DFT results

[GFN1-xTB (tight binding)] V4N3 in R-3m, rhombohedral: cell volume V (hexagonal axes) = 189.0 Å³, number of atoms in the cell = 21, volume per atom = 9.001 Å³
[r²SCAN+D3(BJ)-ATM] HfCaK2S4 in P2/m, monoclinic: cell volume V (8 atoms) = 193.5 Å³